According to HSE06, HfZn (P4/mmm) has a unit cell volume of 36.00 Å³, a number of formula units Z of 1 and a volume per atom of 18.00 Å³.

According to PBEsol, AlIn₂VO₆ (R3, rhombohedral) has a unit cell volume (hexagonal axes) of 318.9 Å³ and a number of formula units Z of 3.

At the PBE level, Ca2Mg4As3N (Cm) shows a unit cell volume (Z = 2) of 429.1 Å³.

At the HSE12 level, HgCdSeTe (R3m, rhombohedral) shows a unit cell volume (hexagonal axes) of 768.8 Å³, a number of formula units Z of 6 and a volume per atom of 32.03 Å³.

At the r2SCAN+U level, Ac2FeSnO6 (P21/c) shows a unit cell volume (20 atoms) of 278.4 Å³ and a volume per atom of 13.92 Å³.

According to BLYP, vacancy-ordered double perovskite WCs₂Cl₆ (Fm3̄m, cubic) has a unit cell volume (36 atoms) of 1277 Å³.

At the PET-MAD-S 1.6 (machine-learned potential) level, PbMgSe₂ (R3̄m, rhombohedral) shows a unit cell volume (hexagonal axes, Z = 3) of 298.6 Å³ and a volume per atom of 24.89 Å³.

At the rev-vdW-DF2 level, CISb (Pmmn, orthorhombic) shows a unit cell volume of 220.2 Å³, a number of atoms in the cell of 6 and a volume per atom of 36.70 Å³.